{"formula": "tetragonal CoNiAs", "sg": "P4/nmm, no. 129", "xc": "PBEsol+DMFT", "maximum dynamically screened moment of a d shell in the paramagnetic state [Bohr magnetons]": 0.088, "largest instantaneous d-shell moment m_inst [Bohr magnetons]": 1.392, "quasiparticle mass renormalization": 1.442}
{"formula": "hexagonal ZnCoPd6", "sg": "P-6m2, no. 187", "case": "SL with (m, n) = (1, 1)", "xc": "PBEsol+DMFT", "maximum dynamically screened moment of a d shell in the paramagnetic state [Bohr magnetons]": 1.874, "largest instantaneous d-shell moment m_inst [Bohr magnetons]": 1.995}
{"formula": "orthorhombic NaCoCl3", "sg": "Cmc21, no. 36", "xc": "PBEsol+DMFT", "maximum dynamically screened moment of a d shell in the paramagnetic state [Bohr magnetons]": 2.869, "largest instantaneous d-shell moment m_inst [Bohr magnetons]": 2.892}
{"formula": "cubic HfNi15Mn16", "sg": "Fm-3m, no. 225", "xc": "PBEsol+DMFT", "maximum dynamically screened moment of a d shell in the paramagnetic state [Bohr magnetons]": 3.628, "largest instantaneous d-shell moment m_inst [Bohr magnetons]": 3.762}
{"formula": "tetragonal LuVNO", "sg": "P4/mmm, no. 123", "case": "(001) biaxial strain, ε∥ = +4.5%, ε⊥ = 0", "xc": "PBEsol+DMFT", "maximum dynamically screened moment of a d shell in the paramagnetic state [Bohr magnetons]": 2.849, "largest instantaneous d-shell moment m_inst [Bohr magnetons]": 2.944}
{"formula": "tetragonal Sc6Ru4FeCo", "sg": "P4/mmm, no. 123", "xc": "PBEsol+DMFT", "maximum dynamically screened moment of a d shell in the paramagnetic state [Bohr magnetons]": 1.127, "largest instantaneous d-shell moment m_inst [Bohr magnetons]": 1.950, "quasiparticle mass renormalization": 1.696}
{"formula": "orthorhombic KMn2F7", "sg": "Cmmm, no. 65", "xc": "PBEsol+DMFT", "maximum dynamically screened moment of a d shell in the paramagnetic state [Bohr magnetons]": 3.924, "largest instantaneous d-shell moment m_inst [Bohr magnetons]": 3.973}
{"formula": "cubic NiRhPdGa", "sg": "F-43m, no. 216", "case": "ε_biax = -2% in the (001) plane", "xc": "PBEsol+DMFT", "maximum dynamically screened moment of a d shell in the paramagnetic state [Bohr magnetons]": 0.681, "largest instantaneous d-shell moment m_inst [Bohr magnetons]": 1.166}
{"formula": "rhombohedral Nb5Ga2C3", "sg": "R-3m, no. 166", "xc": "PBEsol+DMFT", "maximum dynamically screened moment of a d shell in the paramagnetic state [Bohr magnetons]": 0.058, "largest instantaneous d-shell moment m_inst [Bohr magnetons]": 1.695, "quasiparticle mass renormalization": 1.071}
{"formula": "tetragonal Ba2Pt4NiGe3", "sg": "P-4m2, no. 115", "case": "V(Pt)^{×} center (site 2 of 3), calculated in a cell of 30 atoms", "xc": "PBEsol+DMFT", "maximum dynamically screened moment of a d shell in the paramagnetic state [Bohr magnetons]": 0.498, "largest instantaneous d-shell moment m_inst [Bohr magnetons]": 1.030}
{"formula": "tetragonal Y2FeIr4P3", "sg": "P-4m2, no. 115", "case": "Ni(Fe) center, 1/4 substitution", "xc": "PBEsol+DMFT", "maximum dynamically screened moment of a d shell in the paramagnetic state [Bohr magnetons]": 2.244, "largest instantaneous d-shell moment m_inst [Bohr magnetons]": 2.539}
{"formula": "tetragonal BaMnGa2Ge", "sg": "P4/mmm, no. 123", "case": "ε_biax = +2.4% in the (100) plane", "xc": "PBEsol+DMFT", "maximum dynamically screened moment of a d shell in the paramagnetic state [Bohr magnetons]": 0.482, "largest instantaneous d-shell moment m_inst [Bohr magnetons]": 2.065, "quasiparticle mass renormalization": 1.366}
{"formula": "hexagonal CoNi5", "sg": "P-62m, no. 189", "case": "ε_biax = -1% in the (0001) plane", "xc": "PBEsol+DMFT", "maximum dynamically screened moment of a d shell in the paramagnetic state [Bohr magnetons]": 1.241, "largest instantaneous d-shell moment m_inst [Bohr magnetons]": 1.740, "quasiparticle mass renormalization": 2.413}
{"formula": "tetragonal Cs3NbO8", "sg": "I-42m, no. 121", "xc": "PBEsol+DMFT", "maximum dynamically screened moment of a d shell in the paramagnetic state [Bohr magnetons]": 0.000, "largest instantaneous d-shell moment m_inst [Bohr magnetons]": 1.301}
{"formula": "orthorhombic ReCoB2", "sg": "Amm2, no. 38", "xc": "PBEsol+DMFT", "maximum dynamically screened moment of a d shell in the paramagnetic state [Bohr magnetons]": 0.159, "largest instantaneous d-shell moment m_inst [Bohr magnetons]": 1.415, "quasiparticle mass renormalization": 1.205}
{"formula": "monoclinic Cd2MnI5Cl", "sg": "Cm, no. 8", "case": "uniaxial strain ε = +1.5% along [100]", "xc": "PBEsol+DMFT", "maximum dynamically screened moment of a d shell in the paramagnetic state [Bohr magnetons]": 4.870, "largest instantaneous d-shell moment m_inst [Bohr magnetons]": 4.883}